formula, system, theory, mean linear thermal expansivity at 300 K [ppm/°C], mode-averaged Grüneisen parameter at T = 300 K, isobaric heat capacity C_p at T = 300 K [J/(mol K)], entropy (298.15 K) [J/(mol K)], lab value
rocksalt CdO, pressure: 2 GPa, DFT-PBEsol, 11.38, 1.857, 45.32, 56.18, "CdO (B1, Fm-3m) at ambient pressure: heat capacity 43.43 J/(mol K) (298 K); CdO (Fm-3m) at ambient pressure: linear thermal expansion coefficient 14.33 10⁻⁶/K (305 to 1005 K); CdO (fcc, Fm-3m) at ambient pressure: standard entropy 54.8 J/(mol K) (298 K)"